Computed values

Q: What does r²SCAN give for BeO in P42/mnm (-3% uniaxial strain along [100], other dimensions held)?
A: The direction-averaged hole mass mh (harmonic mean) is 3.531 m_0, the energy difference ΔE with respect to the unstrained lattice is 7.454 meV/atom and the uniaxial stress (tension positive) is -10.55 GPa.

Q: What does r²SCAN give for YAlO3 (yttrium monoaluminate) in No. 167?
A: The O-site Vzz is 2.28 ×10²¹ V/m², the O-site field-gradient asymmetry parameter is 0.78, the abs(CQ) for O is 1.41 MHz and the frequency of the uppermost O NQR line is 0.386 MHz.

Task: estimate the HSE06 result for CaZr(SO4)3 in R3c.
Answer: theoretical smallest valence-to-conduction band separation at the same k-point 5.93 eV and bandgap calculated with spin–orbit coupling (SOC) 5.89 eV

Q: What does HSE06 give for Mg on V's site in Mg2VN3 in Cmc21?
A: The (2−/3−) triple acceptor level above the valence band is 2.18 eV and the (2−/3−) triple acceptor level below the conduction band is 0.88 eV.

Task: estimate the r²SCAN+rVV10 result for Bi1 Ga2 Te4 in No. 126.
Answer: ΔHf -0.4 eV/atom

Q: What does r²SCAN give for Ga1 N3 Sc1 Y1 in No. 44 (pressurized to 5 GPa)?
A: The electron effective mass is 0.38 m_0.

Task: estimate the r²SCAN+U+rVV10 result for MnBr2 (manganous bromide) in No. 164.
Answer: Pugh ratio (K/G) 1.87, speed of sound (longitudinal) 2.93 km/s, vt 1.63 km/s, mean acoustic wave velocity 1.82 km/s, Debye temperature 181 K and lower limit of lattice thermal conductivity 0.38 W/(m·K)

Task: estimate the r²SCAN result for Hf1 Mg2 S4 in No. 62.
Answer: volume 22 Å3/atom